Calculated properties

DFT (r2SCAN) run on LiO₆OsW (space group R3) finished: ΔEf = -1.83 eV per atom